DFT results

Compound	Space group	Case	Method	Remark	Calculated lowest direct bandgap [eV]
Li2CaOTe	P4/mmm	in the Li2CaOSe lattice	hybrid DFT (HSE06)	-	2.557
ordered PbSe0.25Te0.75	P4/mmm	-3% (110) biaxial strain	DFT (PBEsol)	doubtful: the gap is so narrow that the bands may be crossed or inverted	0.037